Computed values

Nb$_6$Mo$_5$Ge [Immm, #71]
functional: r²SCAN
calculated VBM–CBM gap: 0.00 eV